B2GaTi2 in P-6m2, no. 187 by PBEsol => unit-cell volume 58.25 Å³, number of formula units Z 1
GaO3Sb in Cm, no. 8 by r2SCAN => unit-cell volume (Z = 2) 130.9 Å³, volume per atom 13.09 Å³
MnNbSb in F-43m, no. 216 by r2SCAN => unit-cell volume (Z = 4) 225.0 Å³
PtPd2Al in Fmmm by EAM (force field) (remark: doubtful) => unit-cell volume 476.7 Å³, number of atoms in the cell 32, volume per atom 14.90 Å³
SrPtAl in Pnma by r2SCAN => unit-cell volume (Z = 4) 273.0 Å³, volume per atom 22.75 Å³
AlCu5 in Cmmm, no. 65 by EAM (force field) => unit-cell volume (Z = 2) 152.9 Å³
zinc cyanamide in I-4m2, no. 119 by rev-vdW-DF2 => unit-cell volume 105.0 Å³, number of atoms in the cell 8, volume per atom 13.13 Å³
In2N4TiZn in P-6m2, no. 187 by PBEsol => unit-cell volume 105.2 Å³, number of atoms in the cell 8
Sc2Ge3S3Te3 in R3m by rVV10 => unit-cell volume (hexagonal axes) 857.9 Å³, number of formula units Z 3
Cs2DyNdS2Se2 in Pm, no. 6 by r²SCAN+rVV10 => unit-cell volume (8 atoms) 250.2 Å³
Pb2SSe in C2/m, no. 12 by GAM => unit-cell volume 489.0 Å³, number of formula units Z 4, volume per atom 30.56 Å³
Cu2SnY2 in Immm, no. 71 by r2SCAN => unit-cell volume (Z = 2) 210.7 Å³, volume per atom 21.07 Å³
AlO5Ti2 in Cmcm, no. 63 by MACE-MPA-0 (machine-learned potential) => unit-cell volume 355.4 Å³, number of formula units Z 4, volume per atom 11.11 Å³
AgGe2PtSr in I-4m2, no. 119 by PBEsol+U => unit-cell volume (Z = 2) 202.0 Å³, volume per atom 20.20 Å³
RuVW in P4/nmm, no. 129 by r2SCAN => unit-cell volume (Z = 2) 85.86 Å³
MgNi11 in Immm, no. 71 by r2SCAN => unit-cell volume (24 atoms) 262.3 Å³, volume per atom 10.93 Å³